B3 K1 O9 Zn4 (space group P2/c) by r2SCAN+rVV10 → unit cell volume 418.5 Å³, number of formula units Z 2
cubic CsPbCl3 by PBEsol → cell volume (Z = 1) 177.5 Å³